First-principles data

Sc8OsAg2 (C2/m)
functional: r2SCAN meta-GGA
plasma energy: 0.96 eV
root-mean-square Fermi velocity: 1.83 ×10⁵ m/s
ρ0λ product: 106 ×10⁻¹⁶ Ω m²
lowest plasma frequency ωp: 0.75 eV
plasma frequency along the direction where it is highest: 1.10 eV
product of bulk resistivity and mean free path (ρ0λ) along the optimal axis: 81.7 ×10⁻¹⁶ Ω m²

MoMn2Ni9 (P4/mmm)
functional: r2SCAN meta-GGA
plasma energy: 2.53 eV
root-mean-square Fermi velocity: 2.28 ×10⁵ m/s
ρ0λ product: 21.1 ×10⁻¹⁶ Ω m²
lowest plasma frequency ωp: 0.77 eV
plasma frequency along the direction where it is highest: 3.05 eV
product of bulk resistivity and mean free path (ρ0λ) along the optimal axis: 14.5 ×10⁻¹⁶ Ω m²